* BeIr$_{2}$ThSi (I4mm), element: Ir: PBEsol, harmonic root-mean-square displacement of Ir along one axis at 298 K by PBEsol 0.059 Å